Task: estimate the r2SCAN result for BaAg2AlSe4 (space group I222).
Answer: unit cell volume 415.1 Å³, number of atoms in the cell 16 and volume per atom 25.95 Å³

Task: estimate the TM result for Y3PdNiCuAl3 (space group P-6, #174).
Answer: unit cell volume (9 atoms) 168.1 Å³ and volume per atom 18.68 Å³